Calculated properties

With HSE06, we obtain for C12H10Cl2Cu2N2 (P2_1/c) a calculated band gap of the monolayer of 1.05 eV.
With HSE06, we obtain for BiInSn2Se5 (Cmc21) a calculated band gap of the monolayer of 1.80 eV.
With HSE06, we obtain for silicon monotelluride (Cmc2_1) a calculated band gap of the monolayer of 1.12 eV.
With r2SCAN+rVV10, we obtain for PbS (Cmcm) a calculated band gap of the monolayer of 2.08 eV and a calculated Eg (monolayer, with SOC) of 1.62 eV.